film of lanthanum zirconate (110) on ScAuSn (110) / r2SCAN+rVV10 / work of separation 1.43 J m-2 / shortest interatomic distance across the interface 1.95 Å / interface dipole potential step ΔV -1.79 eV
Bi₀.₂La₁.₈Sn₂O₇ (#227), randomly mixed alloy / hybrid DFT (HSE06) (remark: The cell didn't keep the structure that is given, since the atoms of one kind of site moved 0.08 Å together, so its values are those of a distorted form) / calculated electronic band gap Eg with SOC included 4.29 eV
BeInAlTeSe₃ (#1) / DFT (r2SCAN) (remark: doubtful) / hole eff. mass (directional harmonic avg.) 0.450 mₑ
YbMgGe (#62) / DFT (r2SCAN) / shear modulus of elasticity 41.9 GPa / E 101 GPa / Poisson ratio (ν) 0.20 / calculated density 6.70 g/cm³ / incompressibility K 55.9 GPa / A^U 0.19
PdCrO₄ (#63) / DFT (r2SCAN) / mean atoms-in-molecules (AIM) charge on Pd 1.28 e / mean atoms-in-molecules (AIM) charge on Cr 2.16 e / mean atoms-in-molecules (AIM) charge on O -0.86 e
double perovskite Sr₂AlSbO₆ / DFT (PBEsol) / calculated energy band gap 2.18 eV
La₄AuTe₂Se (#10) / r2SCAN+rVV10 (remark: metallic, and in good metals electrons carry most of the heat) / Pugh ratio (K/G) 2.31 / longitudinal sound velocity vL 3.69 km/s / vt 1.93 km/s / Debye velocity 2.16 km/s / Debye temp. 204 K / minimum phonon thermal conductivity 0.42 W m⁻¹ K⁻¹
ScPt₃ (100)/barium peroxide (001) contact / r2SCAN+rVV10 with HSE06 band edges (remark: this method failed a lab check: a barrier's change between two metals on one substrate) / ΦBn -0.11 eV / ΦBp 3.96 eV
AlGePo (#166) / hybrid DFT (HSE06) / net magnetization 0.00 μB per atom
YTi₂Si₂ (#139) / DFT (r2SCAN) / mean Y Bader volume 15.7 Å³ / mean Ti Bader volume 13.0 Å³ / mean Si Bader volume 25.4 Å³
Ag7Zn4Al (C2/m) / DFT (r2SCAN) / ΔEf -0.03 eV per atom
InOAt (Pmmn) / r2SCAN+rVV10 / electron effective mass m* 0.15 mₑ
RbLiSe (#129) / PET-OMat-S (machine-learned potential) / polycrystalline shear modulus in the Voigt-Reuss-Hill approximation 13.37 GPa / Young's modulus E in the Hill approximation 33.12 GPa / C11 40.71 GPa / C12 12.49 GPa / C13 13.69 GPa / C33 30.18 GPa
NbB on Si(111) / r2SCAN with HSE06 band edges (remark: this method failed its lab check) / ΦBn 0.39 eV / ΦBp 0.73 eV
manganese monoxide (#176) / r2SCAN+U / max. atomic moment 3.95 μ_B / saturation magnetization 0.00 T / energetic preference for ferromagnetism over the lowest-lying alternative ordering -112 meV per magnetic atom [experiment: MnO (phase not stated): ordered moment = 4.58 μB (for Mn, type-II antiferromagnetic phase)]
SrMg4In8 (C2/m), neutral In vacancy (14-fold site), 26-atom cell, from the pure elements / DFT (PBEsol) / formation enthalpy 0.75 eV
Ag2TaNbO6 (R3) / DFT (r2SCAN) / calculated energy band gap 2.32 eV
TaFeIrZn (#216) / r2SCAN + spin-orbit coupling / orbital contribution to the Fe magnetic moment with spins oriented along the a axis 0.068 μ_B
A15 W₃Si (#223) / DFT (r2SCAN) / compression modulus 298 GPa
zircon-type ytterbium arsenate, for T = 300 K / DFT (r2SCAN) / median free path ℓ of the phonons that carry heat 42 nm / median velocity of the phonons responsible for heat conduction 3.0 km/s / median lifetime of heat-carrying phonons 14 ps
Na3Sr7Pt2 (Cmmm) / DFT (r2SCAN) / mean atoms-in-molecules (AIM) charge on Na 0.41 e / mean atoms-in-molecules (AIM) charge on Sr 0.73 e / mean atoms-in-molecules (AIM) charge on Pt -3.16 e
Ni₂AuGa (#123) / DFT (LDA) / ΔEf -0.27 eV per atom
Sr₃AgFe₂O₈ (#25) / r2SCAN+U / stiffness coefficient c11 265 GPa / stiffness coefficient c12 111 GPa / stiffness coefficient c13 89.4 GPa / stiffness coefficient c22 205 GPa / stiffness coefficient c23 68.3 GPa / stiffness coefficient c33 217 GPa
SrMg3TiN4 (Cm), at 300 K / DFT (r2SCAN) / median free path ℓ of the phonons that carry heat 20 nm / median velocity of the phonons responsible for heat conduction 3.3 km/s / median lifetime of heat-carrying phonons 6.7 ps